Computed values

- Y3Mg7Ru (P63/mmc), dilute Ca solute: r2SCAN (remark: it replaces Mg) solution energy E_sol at solute saturation -0.05 eV, solute relaxation volume 12.1 Å³ per solute atom
- Nb₃Se₄ (P6₃/m), dilute Zn solute: r2SCAN (remark: it replaces Nb) solution energy E_sol at solute saturation 1.34 eV, solute relaxation volume 7.2 Å³ per solute atom
- NiPd₃Si₄ (P2₁/m), dilute S solute: r2SCAN (remark: it replaces Si) solution energy E_sol at solute saturation 2.02 eV, solute relaxation volume 3.5 Å³ per solute atom
- Li₁₅Pd₄ (I4̄3d), dilute Zr solute: r2SCAN (remark: it replaces Li) solution energy E_sol at solute saturation 0.59 eV, solute relaxation volume 9.9 Å³ per solute atom
- La₃HfBi₅ (P6₃/mcm), dilute Zn solute: r²SCAN+rVV10 (remark: it replaces Hf) solution energy E_sol at solute saturation 0.93 eV, solute relaxation volume -1.9 Å³ per solute atom
- 4H-BaRuO₃, dilute Cu solute: r2SCAN (remark: it replaces Ru) solution energy E_sol at solute saturation 0.34 eV, solute relaxation volume 1.4 Å³ per solute atom, impurity magnetic moment 0.6 Bohr magnetons
- CsCl-type RuAl, dilute Hf solute: r2SCAN (remark: it replaces Al) solution energy E_sol at solute saturation 0.06 eV, solute relaxation volume 7.9 Å³ per solute atom, strongest solute–vacancy binding energy among neighboring sites 0.00 eV
- Ti4GeSi3 (P21/m), dilute Pd solute: r2SCAN (remark: it replaces Ti) solution energy E_sol at solute saturation 1.61 eV, solute relaxation volume 1.7 Å³ per solute atom
- CaPd2P2 (I4/mmm), dilute Sn solute: r2SCAN (remark: it replaces P) solution energy E_sol at solute saturation 0.94 eV, solute relaxation volume 15.2 Å³ per solute atom
- Zr₄Fe₂N (Fd3̄m), dilute Al solute: r2SCAN (remark: it replaces Fe) solution energy E_sol at solute saturation 0.22 eV, solute relaxation volume 5.1 Å³ per solute atom
- Zr3Zn3N (Fd-3m), dilute Si solute: r2SCAN (remark: it replaces Zn) solution energy E_sol at solute saturation 0.56 eV, solute relaxation volume -0.8 Å³ per solute atom
- ScSbSe (P4/nmm), dilute Al solute: r2SCAN (remark: it replaces Sb) solution energy E_sol at solute saturation 1.16 eV, solute relaxation volume -5.3 Å³ per solute atom